First-principles data

Formula; Symmetry; System; Method; Specific surface energy [J/m²]
Cs6CdTl6Pb6; R-3; (10-11) surface; r2SCAN; 0.2